We ran LDA against the same mixture relaxed again on Sc₆Al₂N [Fm3̄m] (compare: mixture) and found that its LDA decomposition energy (compound minus competing-phase mixture) is 33 meV/atom.